Q: What does DFT-PBEsol give for RaSr2Ca (space group P4/mmm, tetragonal)?
A: The volumetric mass density is 3.49 g cm⁻³ and the density of states at the Fermi level is 0.95 per eV per atom.

Q: What does DFT-PBE give for CsLiAu2 (space group I-4m2)?
A: The volumetric mass density is 7.10 g cm⁻³, the energy relative to the most stable decomposition products is 222 meV/atom, the cohesive energy is 2.32 eV per atom and the density of states at the Fermi level is 0.01 per eV per atom.

Task: estimate the DFT-r2SCAN result for NbBeSi (space group P6_3/mmc, hexagonal).
Answer: volumetric mass density 5.58 g cm⁻³, cohesive energy 5.41 eV per atom and density of states at the Fermi level 0.32 per eV per atom

Q: What does DFT-r2SCAN give for SrMgGe (space group Pnma)?
A: The volumetric mass density is 3.96 g cm⁻³, the energy relative to the most stable decomposition products is 11 meV/atom and the cohesive energy is 3.09 eV per atom.

Task: estimate the DFT-r2SCAN result for cubic CsHgCl3 (space group Pm-3m).
Answer: volumetric mass density 4.84 g cm⁻³, cohesive energy 2.43 eV per atom and density of states at the Fermi level 0.034 per eV per atom

Q: What does DFT-r2SCAN give for primitive tetragonal YRh4B4?
A: The volumetric mass density is 8.64 g cm⁻³, the energy relative to the most stable decomposition products is 17 meV/atom, the cohesive energy is 6.27 eV per atom and the density of states at the Fermi level is 0.47 per eV per atom.

Q: What does DFT-r2SCAN give for UAs2 (space group Pnma, orthorhombic)?
A: The volumetric mass density is 9.69 g cm⁻³, the energy relative to the most stable decomposition products is 40 meV/atom, the cohesive energy is 4.58 eV per atom and the density of states at the Fermi level is 0.36 per eV per atom.

Q: What does DFT-r2SCAN give for Y2MnCrO6 (space group P2_1/c, monoclinic)?
A: The volumetric mass density is 5.73 g cm⁻³, the energy relative to the most stable decomposition products is 24 meV/atom and the cohesive energy is 6.30 eV per atom.

Q: What does DFT-r2SCAN give for TaN (space group I4/mcm, tetragonal)?
A: The volumetric mass density is 11.68 g cm⁻³, the cohesive energy is 7.23 eV per atom and the density of states at the Fermi level is 0.352 per eV per atom.
As measured, TaN (hexagonal, P-62m) has a cohesive energy of 7.8 eV per atom (atomization enthalpy at 298 K, thermochemical cycle). As measured, TaN (phase not stated) has a density of 13800 kg/m³.

Q: What does DFT-r2SCAN give for MgPdZn2 (space group I4/mmm, tetragonal)?
A: The volumetric mass density is 7.35 g cm⁻³, the energy relative to the most stable decomposition products is 19 meV/atom, the cohesive energy is 2.62 eV per atom and the density of states at the Fermi level is 0.20 per eV per atom.

Q: What does DFT-r2SCAN give for KScS2 (space group R-3m)?
A: The volumetric mass density is 2.68 g cm⁻³, the energy relative to the most stable decomposition products is -87 meV/atom and the cohesive energy is 4.72 eV per atom.

Task: estimate the DFT-r2SCAN result for Na2Cr2O7 (space group C2/m).
Answer: volumetric mass density 2.71 g cm⁻³, energy relative to the most stable decomposition products -21 meV/atom and cohesive energy 4.59 eV per atom
Measurements on Na2Cr2O7 (P-1) find a density of 2.52 g/cm³ (286 K) and a cohesive energy of 4730.6 kJ/mol (enthalpy of atomisation at 298 K).